Simulation summary

Pd$_{3}$Ni$_{2}$CoFe$_{4}$Mn$_{2}$ (space group Pmm2) by PET-OMat-S (machine-learned potential) → volume of the conventional unit cell (Z = 1) 155.9 Å³
Sr2Bi2S5 (space group C2/m) by DFT-PBEsol → unit-cell volume (Z = 2) 499.9 Å³, volume per atom 27.77 Å³
Al$_{2}$Sc (space group P6$_{3}$/mmc) by PET-MAD-S 1.6 (machine-learned potential) → unit-cell volume (12 atoms) 214.1 Å³
Pt$_{2}$Hf (space group I4/mmm) by SevenNet-0 (machine-learned potential) → cell volume V (Z = 2) 103.5 Å³, volume per atom 17.25 Å³
Mg$_{5}$Te$_{4}$S (space group Immm) by r2SCANh → unit-cell volume 488.6 Å³, number of atoms in the cell 20, volume per atom 24.43 Å³
La$_{4}$Mg$_{3}$Ge (space group P4/mmm) by DFT-r2SCAN → conventional cell volume (Z = 1) 241.5 Å³
WLuF$_{6}$ (space group Fm$\bar{3}$m) by mBEEF → unit cell volume (Z = 4) 581.3 Å³
rocksalt AgCl (space group Fm$\bar{3}$m) by DFT-r2SCAN → volume of the unit cell 170.6 Å³, number of atoms in the cell 8
La2PdCu (space group P4/mmm) by DFT-HSE06 → unit cell volume 99.62 Å³, number of formula units Z 1
VWCr3 (space group Cmcm) by DFT-r2SCAN → volume of the unit cell 262.8 Å³, number of formula units Z 4
InCSO$_{3}$F$_{3}$ (space group P$\bar{1}$) by r2SCAN+rVV10 → unit-cell volume 558.4 Å³, number of atoms in the cell 36, volume per atom 15.51 Å³
In$_{3}$HgF$_{3}$ (space group P2$_{1}$/m) by r2SCAN+rVV10 → unit cell volume 291.1 Å³, number of atoms in the cell 14
Cu$_{5}$Au$_{4}$Ni (space group P4/mmm) by DFT-PBEsol → unit cell volume 135.2 Å³, number of atoms in the cell 10
Cs4MgAsP (space group R3m) by WC → unit-cell volume (hexagonal axes, Z = 3) 922.3 Å³
Pd$_{4}$Ge (space group P2/m) by r2SCAN+SOC → unit-cell volume (5 atoms) 79.00 Å³
LaCoH6 (space group R-3m) by TPSS → cell volume (hexagonal axes) 197.3 Å³, number of formula units Z 3
InCaGe (space group P6$_{3}$/mmc) by DFT-r2SCAN → volume of the unit cell (12 atoms) 303.7 Å³
wurtzite GeC (space group P6$_{3}$mc) by DFT-PBE → volume of the conventional unit cell 48.84 Å³, number of formula units Z 2
PdSrP (space group P$\bar{6}$m2) by rMS-RPBEl → cell volume V 67.62 Å³, number of atoms in the cell 3
Ra2LuNbO6 (space group Fm-3m) by DFT-r2SCAN → cell volume V (Z = 4) 608.0 Å³
In$_{2}$Pd$_{3}$ (space group P$\bar{3}$m1) by r2SCAN+SOC → unit cell volume 94.20 Å³, number of atoms in the cell 5, volume per atom 18.84 Å³
N$_{2}$H$_{4}$·H$_{2}$O (space group P3$_{1}$21) by r2SCAN+rVV10 → cell volume (Z = 3) 209.0 Å³
MgPd3B (space group Cm) by DFT-r2SCAN → unit cell volume 280.2 Å³, number of atoms in the cell 20
pyrophanite (TiMnO$_{3}$) (space group R$\bar{3}$) by DFT-HSE06 → cell volume (hexagonal axes) 324.6 Å³, number of formula units Z 6
AlYN$_{2}$ (space group P3m1) by PET-OMat-S+D3(BJ) (machine-learned potential) → conventional cell volume 56.58 Å³, number of atoms in the cell 4, volume per atom 14.14 Å³
VScBa$_{2}$O$_{6}$ (space group Fm$\bar{3}$m) by PET-OMAD-S (machine-learned potential) → conventional cell volume 512.4 Å³, number of formula units Z 4
Ir$_{4}$Co$_{4}$W (space group Cm) by DFT-r2SCAN (remark: doubtful) → volume of the unit cell (18 atoms) 235.1 Å³, volume per atom 13.06 Å³
AgCuMg$_{2}$ (space group P4/mmm) by DFT-r2SCAN → unit cell volume 66.68 Å³, number of formula units Z 1
TiNb3S6 (space group P6322) by DFT-r2SCAN → cell volume V 364.2 Å³, number of atoms in the cell 20
Al$_{7}$Co$_{5}$ (space group Amm2) by MEAM (force field) → volume of the unit cell (24 atoms) 312.5 Å³
B2NP (space group Pmn21) by GFN1-xTB (tight binding) → conventional cell volume 70.50 Å³, number of formula units Z 2
perovskite KCuF3 (space group I4/mcm) by revPBE → conventional cell volume (20 atoms) 310.2 Å³